Calculated properties

* AlTe [R3m], carriers: electrons: PBEsol, with HSE06's band energies mobility of electrons along the most favourable axis, calculated with full matrix elements 180 cm²/(V s), ab-plane electron mobility μe for tetragonal, trigonal or hexagonal symmetry 180 cm²/(V s), product of the electron mobility and the 3/2 power of the relative DOS effective mass 210 cm²/(V s), electron momentum relaxation time 38 fs, magnitude of the thermoelectric power α for electron doping of 10¹⁸ cm⁻³ within that model 460 uV/K, m*_DOS (electrons, HSE06 bands) 1.14 mₑ